Compound & Space group & Functional & Result \\
\hline
ZrNb$_2$B$_6$ & P6/mmm & r²SCAN & volume of the unit cell 86.04 Å³; number of formula units Z 1 \\
C$_{12}$H$_8$CuIN$_2$ & P-1 & r2SCAN+rVV10 & volume of the unit cell 541.9 Å³; number of formula units Z 2 \\
Ni2Pt4GeSi5 & Pm & GGA-PBE & volume of the unit cell 169.9 Å³; number of atoms in the cell 12; volume per atom 14.16 Å³ \\
YLuF$_6$ & P2/m & GGA-PBE & volume of the unit cell (8 atoms) 117.7 Å³ \\
NaAlW$_2$O$_8$ (sodium aluminum tungstate) & P-3m1 & GGA-PBEsol & volume of the unit cell (Z = 1) 169.5 Å³ \\
NaRhS$_2$ & P-3m1 & SOGGA & volume of the unit cell (Z = 1) 69.43 Å³ \\
ZrRu2Si2 & I4/mmm & r²SCAN & volume of the unit cell 155.1 Å³; number of atoms in the cell 10 \\
olivine-type beryllium aluminate & - & HSE & volume of the unit cell (Z = 4) 226.5 Å³ \\
Sr$_2$SiO$_4$ (strontium orthosilicate) & Fddd & HSE & volume of the unit cell 847.1 Å³; number of formula units Z 8 \\
CoRhGa$_2$ & P4/mmm & r²SCAN & volume of the unit cell 50.64 Å³; number of formula units Z 1 \\
cristobalite-type boron phosphate & - & r²SCAN & volume of the unit cell (12 atoms) 126.3 Å³; volume per atom 10.53 Å³ \\
Hg4P6N12S & I-43m & GGA-PBEsol & volume of the unit cell 620.4 Å³; number of atoms in the cell 46; volume per atom 13.49 Å³ \\
NiMnPtO$_5$ & P-1 & r2SCAN+U & volume of the unit cell 163.5 Å³; number of formula units Z 2 \\
Y$_2$Ir$_2$Zn$_{15}$ & R-3m & r²SCAN & volume of the unit cell (hexagonal axes) 878.4 Å³; number of formula units Z 3 \\
hexagonal cadmium telluride & P6$_3$mc & LDA & volume of the unit cell 132.5 Å³; number of formula units Z 2 \\
Cd7ZnSeTe7 & R3m & Stillinger-Weber (force field) & volume of the unit cell (hexagonal axes) 1554 Å³; number of atoms in the cell 48 \\
InAl2GaN2Sb2 & Pm & r²SCAN & volume of the unit cell 157.4 Å³; number of atoms in the cell 8 \\
LaZr$_2$Pd$_9$ & P4/mmm & r²SCAN & volume of the unit cell (Z = 1) 201.6 Å³ \\
pyrochlore manganese pyroantimonate & - & r2SCAN+U & volume of the unit cell 1050 Å³; number of atoms in the cell 88; volume per atom 11.93 Å³ \\
Mg2AuSn & F-43m & r²SCAN & volume of the unit cell (16 atoms) 329.4 Å³ \\
chalcopyrite CuBS$_2$ & - & r²SCAN & volume of the unit cell 224.8 Å³; number of formula units Z 4; volume per atom 14.05 Å³ \\
Zr$_2$Zn$_{16}$In & R3m & r²SCAN & volume of the unit cell (hexagonal axes) 864.7 Å³; number of formula units Z 3 \\
ZnInAlSe$_3$Te & P1 & r²SCAN & volume of the unit cell 192.2 Å³; number of formula units Z 1 \\
B2 TiCu & - & r²SCAN & volume of the unit cell (2 atoms) 28.74 Å³ \\